C5GeSi4 in P3m1 was studied in DFT-PBEsol, where its unit-cell volume equals 106.5 Å³ and its number of formula units Z equals 1.
F3Y in P6_3/mmc was studied in r2SCAN+rVV10, where its unit-cell volume (8 atoms) equals 86.40 Å³.